SnPtSc2 in P4/mmm by PET-OMAD-S (machine-learned potential) => unit cell volume (Z = 1) 78.74 Å³
Ru2CoPt4Ti in P4/mmm by hybrid DFT (HSE06) (remark: not the ground state; doubtful) => unit cell volume 115.7 Å³, number of formula units Z 1
CaAgO2 in C2/m by r2SCANh => unit cell volume 213.3 Å³, number of atoms in the cell 16
TiZr2HfO8 in P-42m by PET-OMAD-S (machine-learned potential) => unit cell volume 128.1 Å³, number of formula units Z 1, volume per atom 10.68 Å³